Simulation summary

a calculation of effective masses (r2SCAN on HSE06's structure, without spin-orbit coupling) run on AlGa2N3 (Cmc2_1) finished: splitting between the top two valence bands at the VBM = 0.02 eV